Calculated properties

Compound & Symmetry & Theory & Unit cell volume (5 atoms) [Å³] \\
\hline
CsNiF3 & Pm-3m & r²SCAN+U & 73.60 \\